Simulation summary

1. NiSc$_2$Zn (Cmmm): SOGGA11 unit cell volume (Z = 2) 148.0 Å³, volume per atom 18.49 Å³
2. CaGeTe$_2$ (Imma): HSE unit cell volume (32 atoms) 952.4 Å³